First-principles data

Within DFT (r2SCAN), a (110) slab of GaAlP₂ (space group I-42d, No. 122) (top layer GaAlP₂, then GaAlP₂) is found to have a theoretical surface band gap of 1.47 eV.
Within r2SCAN+rVV10, As₂Te₂S (space group P2₁/c, No. 14) is found to have a ρ of 5.14 g/cc, a ΔE vs. competing phases of 14 meV per atom and a crystal binding energy relative to isolated atoms of 2.90 eV/atom.